Calculated properties

Ta8Mo (I4/mmm), (110) surface, 13.9 Å film | DFT-PBEsol | surface energy γ: 2.66 J m-2
CoH (Fm-3m), (311) surface | DFT-r2SCAN | surface energy γ: 1.69 J m-2
TaCoNiB2(110) (I-4m2), non-spin-polarized | DFT-r2SCAN | surface energy γ: 3.22 J m-2
Fe3Al2 (Pmmm), (150) surface | DFT-r2SCAN | surface energy γ: 1.92 J m-2
ordered In0.2Al0.8As(001) (I-4m2) | r²SCAN+rVV10 | surface energy γ: 1.04 J m-2
BaIn3Bi2(110) (C2/m), thickness t = 10.6 Å | DFT-PBEsol | surface energy γ: 0.43 J m-2
BaMg2Sb2(01-12) (P-3m1) | r²SCAN+rVV10 | surface energy γ: 0.68 J m-2
Mg5Sc4(100) (I4/mmm), thickness t = 9.4 Å | DFT-HSE06 (remark: doubtful: it includes the strain energy of another functional's geometry) | surface energy γ: 1.06 J m-2
SrAl2SiS6 (C2/c), (021) surface, ending in Al over AlS4 | r²SCAN+rVV10 | surface energy γ: 0.43 J m-2
MgZr5Ru6 (P-3m1), (01-11) surface | DFT-r2SCAN | surface energy γ: 2.57 J m-2
CoAl(001) (P213), thickness t = 6.8 Å | DFT-PBEsol | surface energy γ: 2.35 J m-2
HfNi12Ga3 (Im-3m), (111) surface | DFT-r2SCAN | surface energy γ: 1.97 J m-2
Mg4V7Tc5O24(11-20) (R3) | DFT-r2SCAN | surface energy γ: 1.52 J m-2
Ni3(AsO4)2 (Cmce), (120) surface | r²SCAN+U | surface energy γ: 1.24 J m-2
NaInSe2(10-14) (R-3m) | r²SCAN+rVV10 | surface energy γ: 0.39 J m-2
L10 PdAu(101) | DFT-r2SCAN | surface energy γ: 1.23 J m-2